Calculated properties

r²SCAN and r²SCAN+rVV10 run on orthorhombic ordered CdTe0.25Se0.75 (space group Pmm2, no. 25) (remark: signs depend on the cell's orientation) finished: ionic contribution to the clamped EO tensor element r42 = 0.74 pm/V, ionic contribution to the clamped EO tensor element r51 = -0.67 pm/V, ionic contribution to the clamped EO tensor element r23 = 0.60 pm/V, ionic contribution to the clamped EO tensor element r13 = -0.61 pm/V, ionic contribution to the clamped EO tensor element r33 = 0.01 pm/V
r²SCAN and r²SCAN+rVV10 run on aluminum antimonide (remark: signs depend on the cell's orientation) finished: ionic contribution to the clamped EO tensor element r41 = 0.60 pm/V
r²SCAN run on NH4BePO4 (space group Pna21) (remark: signs depend on the cell's orientation) finished: ionic contribution to the clamped EO tensor element r13 = -0.77 pm/V, ionic contribution to the clamped EO tensor element r33 = 0.57 pm/V, ionic contribution to the clamped EO tensor element r42 = 0.47 pm/V, ionic contribution to the clamped EO tensor element r23 = 0.42 pm/V, ionic contribution to the clamped EO tensor element r51 = 0.00 pm/V
r²SCAN and r²SCAN+rVV10 run on orthorhombic ordered Mg0.5Zn0.5Te (space group Pmn21, no. 31) (remark: signs depend on the cell's orientation) finished: ionic contribution to the clamped EO tensor element r13 = 0.20 pm/V, ionic contribution to the clamped EO tensor element r51 = -0.05 pm/V, ionic contribution to the clamped EO tensor element r23 = -0.02 pm/V, ionic contribution to the clamped EO tensor element r42 = 0.02 pm/V, ionic contribution to the clamped EO tensor element r33 = -0.02 pm/V
r²SCAN and r²SCAN+rVV10 run on monoclinic AgP3Se6 (space group C2, no. 5) (remark: signs depend on the cell's orientation) finished: ionic contribution to the clamped EO tensor element r22 = -18.1 pm/V, ionic contribution to the clamped EO tensor element r41 = -17.8 pm/V, ionic contribution to the clamped EO tensor element r61 = -9.49 pm/V, ionic contribution to the clamped EO tensor element r52 = -1.48 pm/V, ionic contribution to the clamped EO tensor element r43 = 0.89 pm/V, ionic contribution to the clamped EO tensor element r32 = -0.22 pm/V
r²SCAN run on orthorhombic YNbPt2Sn2 (space group Pmn21, no. 31) (remark: signs depend on the cell's orientation) finished: ionic contribution to the clamped EO tensor element r51 = 0.67 pm/V, ionic contribution to the clamped EO tensor element r33 = -0.12 pm/V, ionic contribution to the clamped EO tensor element r13 = 0.52 pm/V, ionic contribution to the clamped EO tensor element r23 = -0.45 pm/V, ionic contribution to the clamped EO tensor element r42 = -0.48 pm/V
r²SCAN run on LiNbO2 (space group R3m) (remark: signs depend on the cell's orientation) finished: ionic contribution to the clamped EO tensor element r22 = -0.89 pm/V, ionic contribution to the clamped EO tensor element r33 = -0.31 pm/V, ionic contribution to the clamped EO tensor element r51 = 0.06 pm/V, ionic contribution to the clamped EO tensor element r13 = 0.03 pm/V
r²SCAN and r²SCAN+rVV10 run on orthorhombic arsenic pentaselenide (space group Fdd2, no. 43) (remark: signs depend on the cell's orientation) finished: ionic contribution to the clamped EO tensor element r51 = 2.65 pm/V, ionic contribution to the clamped EO tensor element r42 = -0.46 pm/V, ionic contribution to the clamped EO tensor element r23 = 0.00 pm/V, ionic contribution to the clamped EO tensor element r13 = 0.01 pm/V, ionic contribution to the clamped EO tensor element r33 = 0.06 pm/V